Calculated properties

According to r²SCAN+U+rVV10 shifted to the HSE06 gap, PaVCl6 [C2/m] has an absorption threshold for vertical transitions at α = 1 μm⁻¹ of 4.19 eV, a calculated absorption onset relative to the band gap of 0.99 eV, an absorption threshold for vertical transitions at α = 10 μm⁻¹ of 4.43 eV, an absorption coefficient at 589 nm from direct transitions of 0.00 per μm and an ideal solar cell efficiency η (thickness L = 0.5 μm, direct absorption) of 0.4 %.

At the r²SCAN+U+rVV10 shifted to the HSE06 gap level, Mn2VCl6 [C2/m] shows an absorption threshold for vertical transitions at α = 1 μm⁻¹ of 4.02 eV, a calculated absorption onset relative to the band gap of 0.41 eV, an absorption threshold for vertical transitions at α = 10 μm⁻¹ of 6.48 eV, an absorption coefficient at 589 nm from direct transitions of 0.00 per μm and an ideal solar cell efficiency η (thickness L = 0.5 μm, direct absorption) of 0.1 %.